According to r2SCAN+rVV10, Sb24Se76 glass (remark: a learned potential made the glass) has a specific heat capacity in the harmonic approximation at 100 K of 0.212 J/g·K, a specific heat capacity in the harmonic approximation at 150 K of 0.243 J/g·K, a specific heat capacity in the harmonic approximation at 200 K of 0.257 J/g·K, a specific heat capacity in the harmonic approximation at 250 K of 0.265 J/g·K, a specific heat capacity in the harmonic approximation at 300 K of 0.269 J/g·K and a specific heat capacity in the harmonic approximation at 400 K of 0.273 J/g·K. According to r2SCAN+rVV10, 67.5ZrO2–24.5Al2O3–7.9La2O3 glass (mol%) (remark: a learned potential made the glass) has a specific heat capacity in the harmonic approximation at 100 K of 0.184 J/g·K, a specific heat capacity in the harmonic approximation at 150 K of 0.292 J/g·K, a specific heat capacity in the harmonic approximation at 200 K of 0.380 J/g·K, a specific heat capacity in the harmonic approximation at 250 K of 0.446 J/g·K, a specific heat capacity in the harmonic approximation at 300 K of 0.495 J/g·K and a specific heat capacity in the harmonic approximation at 400 K of 0.560 J/g·K. According to r2SCAN+rVV10, 70.2HfO2–19La2O3–10.7SrO glass (mol%) (remark: a learned potential made the glass) has a specific heat capacity in the harmonic approximation at 100 K of 0.138 J/g·K, a specific heat capacity in the harmonic approximation at 150 K of 0.196 J/g·K, a specific heat capacity in the harmonic approximation at 200 K of 0.240 J/g·K, a specific heat capacity in the harmonic approximation at 250 K of 0.272 J/g·K, a specific heat capacity in the harmonic approximation at 300 K of 0.294 J/g·K and a specific heat capacity in the harmonic approximation at 400 K of 0.322 J/g·K. At the r2SCAN+rVV10 level, amorphous Hf38Ba37Zr25 oxide (remark: a learned potential made the glass) shows a specific heat capacity in the harmonic approximation at 100 K of 0.153 J/g·K, a specific heat capacity in the harmonic approximation at 150 K of 0.213 J/g·K, a specific heat capacity in the harmonic approximation at 200 K of 0.258 J/g·K, a specific heat capacity in the harmonic approximation at 250 K of 0.291 J/g·K, a specific heat capacity in the harmonic approximation at 300 K of 0.314 J/g·K and a specific heat capacity in the harmonic approximation at 400 K of 0.342 J/g·K.